Computed values

DFT-r2SCAN run on Ca2LaCu in P4mm finished: log moment slope with log volume = 0.02, hydrostatic bulk modulus = 25.5 GPa